Ba2BiVO6 (space group Cmc21) by r2SCAN meta-GGA -> Frohlich constant for electrons 4.28, electron-polaron binding energy Eb 190 meV, polaron-renormalized electron effective mass 4.0 m₀, hole Fröhlich coupling constant 9.91, mean longitudinal optical phonon energy 43 meV
yttrium gold antimonide Y3Au3Sb4 (space group #220) by r2SCAN meta-GGA -> Frohlich constant for electrons 0.194, electron-polaron binding energy Eb 2.9 meV, polaron-renormalized electron effective mass 0.30 m₀, hole Fröhlich coupling constant 0.343, E_bind of the hole polaron 5.1 meV, polaron-renormalised hole mass 0.87 m₀
indium tin oxide In2SnO5 (space group #63) by r2SCAN meta-GGA -> Frohlich constant for electrons 1.14, electron-polaron binding energy Eb 74 meV, polaron-renormalized electron effective mass 0.28 m₀, hole Fröhlich coupling constant 3.05, E_bind of the hole polaron 205 meV
SrIn2O4 (space group Fd-3m) by r2SCAN meta-GGA -> Frohlich constant for electrons 1.29, electron-polaron binding energy Eb 84 meV, polaron-renormalized electron effective mass 0.39 m₀, mean longitudinal optical phonon energy 64 meV
Ba2Ca2BiSbO (space group #107) by r2SCAN+rVV10 and r2SCAN -> Frohlich constant for electrons 0.821, electron-polaron binding energy Eb 19 meV, polaron-renormalized electron effective mass 0.21 m₀, hole Fröhlich coupling constant 1.03, E_bind of the hole polaron 24 meV, polaron-renormalised hole mass 0.34 m₀
AgPdGaO4 (space group Imma) by r2SCAN meta-GGA -> Frohlich constant for electrons 0.446, electron-polaron binding energy Eb 23 meV, polaron-renormalized electron effective mass 0.54 m₀, hole Fröhlich coupling constant 0.938, E_bind of the hole polaron 48 meV, polaron-renormalised hole mass 2.7 m₀
orthorhombic lanthanum gallate by r2SCAN meta-GGA -> Frohlich constant for electrons 1.77, electron-polaron binding energy Eb 122 meV, polaron-renormalized electron effective mass 0.66 m₀, mean longitudinal optical phonon energy 67 meV
In4GeS4 (space group Pa-3) by r2SCAN meta-GGA -> Frohlich constant for electrons 0.410, electron-polaron binding energy Eb 14 meV, polaron-renormalized electron effective mass 0.18 m₀, hole Fröhlich coupling constant 1.00, E_bind of the hole polaron 34 meV, polaron-renormalised hole mass 1.6 m₀
potassium tetrafluorobromate(III) (space group #140) by r2SCAN meta-GGA -> Frohlich constant for electrons 5.94, hole Fröhlich coupling constant 32.1, mean longitudinal optical phonon energy 40 meV
barium bismuth oxide Ba5Bi2O10 (space group #9) by r2SCAN meta-GGA -> Frohlich constant for electrons 3.08, electron-polaron binding energy Eb 127 meV, polaron-renormalized electron effective mass 1.3 m₀, mean longitudinal optical phonon energy 40 meV
SrLa2WO7 (space group P21/c) by r2SCAN meta-GGA -> Frohlich constant for electrons 4.60, electron-polaron binding energy Eb 307 meV, mean longitudinal optical phonon energy 62 meV
Ag2In2Te3Se (space group C2) by r2SCAN+rVV10 and r2SCAN -> Frohlich constant for electrons 0.146, electron-polaron binding energy Eb 3.0 meV, polaron-renormalized electron effective mass 0.063 m₀, hole Fröhlich coupling constant 0.310, E_bind of the hole polaron 6.5 meV, mean longitudinal optical phonon energy 21 meV
Hg2PCl2 (space group #12) by r2SCAN+rVV10 and r2SCAN -> Frohlich constant for electrons 2.04, electron-polaron binding energy Eb 32 meV, polaron-renormalized electron effective mass 0.50 m₀, hole Fröhlich coupling constant 3.68, E_bind of the hole polaron 58 meV, polaron-renormalised hole mass 2.8 m₀
defect chalcopyrite mercury thiogallate (space group #82) by r2SCAN meta-GGA -> Frohlich constant for electrons 0.848, electron-polaron binding energy Eb 23 meV, polaron-renormalized electron effective mass 0.25 m₀, hole Fröhlich coupling constant 1.71, E_bind of the hole polaron 47 meV
cadmium sulphide (space group #160) by r2SCAN+rVV10 and r2SCAN -> Frohlich constant for electrons 0.534, electron-polaron binding energy Eb 20 meV, polaron-renormalized electron effective mass 0.17 m₀, hole Fröhlich coupling constant 1.25, E_bind of the hole polaron 47 meV, polaron-renormalised hole mass 1.3 m₀
TaAsO4 (space group #2) by r2SCAN meta-GGA -> Frohlich constant for electrons 2.88, electron-polaron binding energy Eb 227 meV, hole Fröhlich coupling constant 3.56, E_bind of the hole polaron 286 meV